DFT results

- Zn(HSO4)2 [P21/c], electrons: r2SCAN + spin-orbit coupling Seebeck coefficient at 600 K (doping 1e+18 per cm³) -508 μV/K, Seebeck coefficient at 600 K (doping 1e+19 per cm³) -312 μV/K, Seebeck coefficient at 600 K (doping 1e+20 per cm³) -134 μV/K
- Al₅Ba₄InSr [P6̄m2]: DFT (r2SCAN) plasma frequency 2.36 eV, rms Fermi velocity 3.01 ×10⁵ m/s, resistivity times mean free path 29.9 ×10⁻¹⁶ Ω m², lowest plasma frequency 2.30 eV, highest plasma frequency 2.48 eV, resistivity times mean free path along best axis 27.6 ×10⁻¹⁶ Ω m²
- AgAu₄In [Cmmm]: DFT (r2SCAN) electrons per atom (filled shells, In 5p) 2.5, band centre from the Fermi level (filled shells, In 5p) -4.04 eV
- chalcopyrite CuAlS2 [I-42d], Gd on Cu's site, in the growth that favours it most: r2SCAN with HSE06 band edges formation energy with Fermi level in mid gap 3.24 eV
- Gd₂GeMn₂Si₅ [Amm2]: DFT (r2SCAN) longitudinal speed of sound in a polycrystal 5.156 km/s, transverse speed of sound in a polycrystal 2.848 km/s, elastic Debye temperature 368.9 K
- BaFeH₈Mg₂ [P3̄m1], holes: HSE06 + spin-orbit coupling (remark: The holes are so heavy that they may hop rather than move in bands, which the calculation assumes) highest power factor over relaxation time (300 K) 12 ×10¹⁰ W/(m K² s), highest power factor over relaxation time (600 K) 14 ×10¹⁰ W/(m K² s), highest power factor over relaxation time (900 K) 15 ×10¹⁰ W/(m K² s)
- HfSeS [P21/m], at 300 K: r2SCAN+rVV10 lattice thermal conductivity 9.2 W/(m K), isotopically pure lattice thermal conductivity 9.3 W/(m K), lattice thermal conductivity in 100 nm grains 4.9 W/(m K), lattice thermal diffusivity 5.7 mm²/s, isochoric heat capacity 1.61 MJ/(m³ K), heat capacity weighted anharmonic linewidth percent of frequency 3.3
- HgCd2S3 [Cc], Ni on Cd's site, site 4a at 0.5 0.08 0.5: r2SCAN+rVV10 with HSE06 band edges emission width at 300 K (electron capture at charge +1) 0.29 eV
- BiI₂O₂Y [P4mm]: DFT-LDA hole mass (harmonic mean over directions) 0.598 m_e
- MgO₆PuSr₂ [P2₁/c]: r2SCAN+U net magnetic moment 0.20 μB per atom
- La₅Ru₂Sn [I4/mcm]: DFT (r2SCAN) absorption of a small sphere in water (400 to 700 nm) 13 μm²/μm³, absorption of a small sphere in water (700 to 1350 nm) 4.1 μm²/μm³
- CdCu₂SSe₃Sn [Cm], Cu vacancy defect (Vac_Cu), at the defect's most favorable μ limit: r2SCAN with HSE06 band edges formation energy with Fermi level in mid gap 0.46 eV
- tetragonal WB(001) on fcc Cu(100), fit 3: r2SCAN+rVV10 work of separation 4.08 J/m², shortest distance across 2.07 Å, contact potential -0.0258 eV
- In₂O₉Ra₃U [P3̄m1]: DFT (r2SCAN) electron mass (along c) 27 m_e
- Cl₃MoSe [C2/c], T/K = 300: r2SCAN+U+rVV10 lattice thermal conductivity 1.2 W/(m K), isotopically pure lattice thermal conductivity 1.2 W/(m K), lattice thermal conductivity in 100 nm grains 0.98 W/(m K), lattice thermal diffusivity 0.79 mm²/s, isochoric heat capacity 1.55 MJ/(m³ K), heat capacity weighted anharmonic linewidth percent of frequency 2.1
- Mo3Pt2 [P63/mmc]: PBEsol+DMFT largest lasting moment of a d shell in the paramagnet 0.464 μB, largest instantaneous moment of a d shell 1.897 μB, mass enhancement of the quasiparticles 1.198
- ordered Hf₀.₂₅Zr₀.₅Ti₀.₂₅ [I4̄m2]: DFT (r2SCAN) plasma frequency 4.64 eV, rms Fermi velocity 3.64 ×10⁵ m/s, resistivity times mean free path 8.84 ×10⁻¹⁶ Ω m², lowest plasma frequency 4.54 eV, highest plasma frequency 4.83 eV, resistivity times mean free path along best axis 8.72 ×10⁻¹⁶ Ω m²
- Nb7Au [P4/mmm]: optPBE-vdW lowest optical phonon at the zone centre (negative if imaginary) 86.96 cm⁻¹
- Ca2MgAu [P4/mmm], neutral Ca vacancy, 32-atom cell: DFT (r2SCAN) density of states within about 0.4 eV of the Fermi level 0.670 states/eV per atom
- ordered Ta₀.₂₅Nb₀.₇₅Zn [I4mm]: DFT (r2SCAN) formation energy 0.13 eV per atom
- BaMg₃O₄ (211) surface [Pm3̄m]: DFT (r2SCAN) (remark: perhaps lowered by a distortion) surface energy 0.24 J/m²
- BiNiTaO6 [P42nm]: r2SCAN+U sizes of spin moments (with spin-orbit coupling, Ni) 1.71 μB
- PbMnPtO6 [P-31c]: DFT (r2SCAN) energy above hull 43 meV/atom, cohesive energy 4.40 eV/atom, density 8.92 g/cm³, formation energy with spin-orbit coupling -1.185 eV/atom
- Al₆Fe [Cmcm], neutral Fe vacancy defect (Vac_Fe), Fe-rich conditions: DFT (r2SCAN) unrelaxed formation energy 2.45 eV, change of net moment 0.0 μB
- C₂H₅NaO₆P₂Zn [P2₁/c], O vacancy defect (Vac_O), Wyckoff 4e, x = 0.38, y = 0.54, z = 0.08, equilibrated with the competing phases the compound would decompose into: r2SCAN+rVV10 with HSE06 band edges (remark: further charges may be stable) formation energy with Fermi level in mid gap 0.50 eV
- Br₂Gd₂Pt [R3̄m]: r2SCAN+rVV10 magnetisation 1.26 T, spin polarisation at Fermi level -41 %
- Pt₂TiZn [Pmmn]: DFT (r2SCAN) volume 14.7 Å³ per atom
- Mg₂O₃Zn [I4/mmm]: mBJ calculated band gap 4.26 eV
- AlCrMn₈Ta₂ [Cm]: DFT (r2SCAN) states at the Fermi level per eV per atom of its element (Ta 5d) 0.62, states at the Fermi level per eV per atom of its element (Cr 3d) 0.67, states at the Fermi level per eV per atom of its element (Mn 3d) 0.51, states at the Fermi level per eV per atom of its element (Al 3p) 0.17
- rutile GeO2 [P42/mnm], S on O's site: r2SCAN with HSE06 band edges (remark: further charges may be stable) transition level above valence band (+1/0) 1.53 eV, transition level below conduction band (+1/0) 2.21 eV
- F₃Na₂O₄SV [P1̄]: r2SCAN+U shear modulus 24.9 GPa, Young's modulus 64.5 GPa, Poisson ratio 0.30, density 3.03 g/cm³, hydrostatic bulk modulus 51.9 GPa, universal anisotropy index 1.2
- Li3NbO4 [P2/c], N on O's site, site 4g at 0.27 0.39 0.5: r2SCAN with HSE06 band edges (remark: further charges may be stable) zero phonon line (electron capture at charge 0) 3.60 eV